When BiTeI (P3m1) is measured, the optical gap is 0.46 eV (light polarised E parallel to c, possibly direct transition). We ran rVV10 on BiTeI [P3m1, no. 156] and found that its calculated band gap is 1.00 eV.

When CeEuTe₄ [P4mm, no. 99] is calculated with r2SCAN+rVV10, the calculated band gap is 0.00 eV.

We ran HSE06 on K₂Mg₃S₄ [P2/c, no. 13] and found that its calculated band gap is 4.15 eV.

We ran MS-B86bl on Nb₃VAu₂ [C2/m, no. 12] and found that its calculated band gap is 0.00 eV.

When BeZnGe₂Bi₄ [I4̄, no. 82] is calculated with HSE06, the calculated band gap is 0.00 eV.

We ran DD-r2SCANH on Sr3BPO3 [P63/mmc] and found that its calculated band gap is 3.76 eV.

As measured, unstrained LiNbO3 (R3c) has a band gap of 4.0 eV (approximate value). When rhombohedral LiNbO₃ [R3c, no. 161] (-0.5% isotropic strain within the (0001) plane) is calculated with LDA, the calculated band gap is 3.54 eV.

When Ba3SrGe2O6 [P-3m1] is calculated with DD-RSH-CAM+SOC, the calculated band gap is 3.91 eV.